According to r2SCAN meta-GGA, the Ta-Mn-Pt compound TaMn$_4$Pt$_{15}$ (space group P4/mmm) has a N(E$_F$) of 0.64 per eV per atom. According to r2SCAN+rVV10, AuSn5Se4 (space group I4/mmm) has a N(E$_F$) of 0.21 per eV per atom.